DFT results

Calculations on Gd6Co2Al in Immm with r²SCAN yield a cell volume V of 926.6 Å³ and a number of atoms in the cell of 36.
With LDA, we obtain for Sn2Mo2SSe7 in P3m1 a cell volume V (12 atoms) of 258.8 Å³.
Calculations on lithium zinc phosphide (LiZnP) in F-43m with r²SCAN+D3(BJ) yield a cell volume V of 181.2 Å³ and a number of formula units Z of 4.
With r²SCAN, we obtain for Ga8Ir4Si in Cmce a cell volume V of 808.6 Å³ and a number of formula units Z of 4.
With r²SCAN, we obtain for 3C-OsBaO3 a cell volume V (Z = 1) of 65.30 Å³.
With PBE+D3(BJ), we obtain for In4Te2SeS in P3m1 a cell volume V (8 atoms) of 250.0 Å³.
Calculations on Cu5O4F in P-1 with r²SCAN yield a cell volume V of 224.8 Å³ and a number of atoms in the cell of 20.
With PET-OMat-S (machine-learned potential), we obtain for Ag2FeSnSe2S2 in Pc (remark: not the ground state) a cell volume V (16 atoms) of 398.7 Å³.
With MACE-MPA-0 (machine-learned potential), we obtain for ZrMg2O4 in C2/m a cell volume V (14 atoms) of 188.5 Å³.
With PBEsol, we obtain for AgBSe2 in I-42d a cell volume V (Z = 4) of 298.0 Å³.
Calculations on Ti3Co5B2 in P4/mbm with r²SCAN yield a cell volume V of 215.4 Å³, a number of formula units Z of 2 and a volume per atom of 10.77 Å³.
Calculations on NaCd4As3 in R-3m with PBEsol yield a cell volume V (hexagonal axes) of 572.0 Å³ and a number of atoms in the cell of 24.
Calculations on L10 IrV with r²SCAN yield a cell volume V (2 atoms) of 27.30 Å³.
Calculations on ordered Si0.5Sn0.5 in P63mc with PBEsol yield a cell volume V (4 atoms) of 107.6 Å³ and a volume per atom of 26.89 Å³.
Calculations on MoWGe2Si2 in P4mm with PET-MAD-S 1.6 (machine-learned potential) yield a cell volume V of 84.89 Å³, a number of formula units Z of 1 and a volume per atom of 14.15 Å³.
With MACE-MPA-0 (machine-learned potential), we obtain for Hg2PCl2 in C2/m a cell volume V of 513.8 Å³ and a number of atoms in the cell of 20.
Calculations on Ga4ZnLiCo6 in I4/mmm with HSE06 yield a cell volume V of 272.0 Å³ and a number of formula units Z of 2.
Calculations on Zn3GaAl2In3O12 in Cm with PBEsol yield a cell volume V of 478.5 Å³ and a number of formula units Z of 2.
With r²SCAN+rVV10, we obtain for Bi3Sb in Im-3m a cell volume V (Z = 2) of 261.6 Å³.
With r²SCAN, we obtain for IrBaRbH6 in P4/nmm a cell volume V of 281.9 Å³ and a number of atoms in the cell of 18.
With PBEsol, we obtain for Zn3S2Se in Cm a cell volume V (24 atoms) of 486.5 Å³.
With HSE06, we obtain for PbCuTi2 in P4/mmm a cell volume V (Z = 1) of 68.66 Å³.
Calculations on silicon dioxide (SiO2) in Ima2 with PBEsol yield a cell volume V (24 atoms) of 433.7 Å³.
With PBEsol, we obtain for Al5GaSb6 in C222 a cell volume V of 697.9 Å³ and a number of atoms in the cell of 24.
With PBE, we obtain for Sn2Ni3S2 in R-3m a cell volume V (hexagonal axes, 21 atoms) of 353.9 Å³.
Calculations on SnSr2 in Pnma with MACE-MPA-0 (machine-learned potential) yield a cell volume V (Z = 4) of 453.8 Å³.
With OFR2, we obtain for HgAsP in R3m a cell volume V (hexagonal axes) of 224.5 Å³, a number of atoms in the cell of 9 and a volume per atom of 24.95 Å³.
Calculations on Mg2SeTe in R3m with PBEsol yield a cell volume V (hexagonal axes) of 355.3 Å³, a number of formula units Z of 3 and a volume per atom of 29.60 Å³.
With r²SCAN, we obtain for rock-salt TiN in Fm-3m a cell volume V of 76.25 Å³ and a number of atoms in the cell of 8.
Calculations on InAgCa2 in Fm-3m with PBEsol yield a cell volume V (16 atoms) of 412.8 Å³ and a volume per atom of 25.80 Å³.
Calculations on C40 chromium disilicide in P6222 with PBEsol yield a cell volume V of 104.3 Å³, a number of formula units Z of 3 and a volume per atom of 11.59 Å³.
Calculations on La4Ba3O9 in R3 with r²SCAN yield a cell volume V (hexagonal axes) of 949.0 Å³ and a number of atoms in the cell of 48.